With r2SCAN, we obtain for K2Pt(IO3)6 (R-3) a gap slope with pressure of 10.2 meV/GPa, a theoretical gap slope with log volume of -0.29 eV, a theoretical least direct gap slope with log volume of -0.55 eV and a hydrostatic bulk modulus of 28.7 GPa. With r2SCAN, we obtain for CsMgPO4·6H2O (F-43m) a gap slope with pressure of 138 meV/GPa, a theoretical gap slope with log volume of -6.91 eV, a theoretical least direct gap slope with log volume of -7.20 eV and a hydrostatic bulk modulus of 50.2 GPa.